Calculated properties

formula & symmetry & case & method & median mean free path of heat-carrying phonons [nm] & median speed of heat-carrying phonons [km s⁻¹] & thermal-conductivity-weighted median phonon lifetime [ps] \\
\hline
cubic Cs$_2$KCrF$_6$ & Fm-3m & at 300 K & r2SCAN+U & 14 & 1.9 & 6.1 \\
orthorhombic calcium chlorite (Ca(ClO$_2$)$_2$) & Ccce & at 600 K & r2SCAN+rVV10 & 7.8 & 2.8 & 2.3 \\
FeGeF6 & P-1 & at 600 K & r2SCAN+U & 5.7 & 2.7 & 2.0 \\
tetragonal MnGaNbO$_6$ & P4$_2$nm & at 600 K & r2SCAN+U & 12 & 4.0 & 2.3 \\
FeRh2Se4 & C2/m & at 600 K & r²SCAN & 6.3 & 2.3 & 2.6 \\
CuBO2 & I-42d & at 300 K & r²SCAN & 4.2 & 3.3 & 1.6 \\
La₂NTeF & I4̄m2 & at 300 K & r²SCAN & 17 & 2.2 & 8.0 \\
tetragonal BiPtScO$_6$ & P4$_2$nm & at 300 K & r²SCAN & 78 & 3.0 & 24 \\